Calculated properties

AlGaIn2P3Sb (space group Cm) / LC-ωPBE / unit cell volume: 381.8 Å³ / number of formula units Z: 2 / volume per atom: 23.86 Å³